{"formula": "ScF3", "sg": "Pnma", "case": "temperature: 300", "xc": "r²SCAN", "κL along the highest-κ direction at 300 K (r2SCAN, BTE) [W/(m·K)]": 5.07, "isotropic average of the lattice thermal conductivity tensor at 300 K without isotopic disorder (phonon Boltzmann equation, r2SCAN meta-GGA) [W/(m·K)]": 4.01, "Γ_4ph/Γ_total of heat-carrying phonons at 300 K (r2SCAN, BTE) [%]": 9, "MFP below which phonons contribute 50% of κ_lat at 300 K (r²SCAN, BTE) [nm]": 5.6}
{"formula": "Tl3SnS4", "sg": "I-43m", "xc": "r²SCAN", "ρ [g cm⁻³]": 6.73, "energy above the lowest-energy combination of other phases [meV per atom]": 78, "cohesive energy Ec [eV atom⁻¹]": 3.06, "N(EF) [per eV per atom]": 0.51}
{"formula": "U3Sb2N3", "sg": "P4/nmm", "xc": "r²SCAN", "remark": "the magnetic order is undecided", "maximum on-site magnetic moment [μ_B]": 1.51, "Js [T]": 0.37, "magnitude of the spin polarization at the Fermi level [%]": 92, "energetic preference for ferromagnetism over the lowest-lying alternative ordering [meV per magnetic atom]": 1}
{"formula": "CdPoF6", "sg": "R-3", "xc": "r²SCAN", "ρ [g cm⁻³]": 5.34, "cohesive energy Ec [eV atom⁻¹]": 3.42}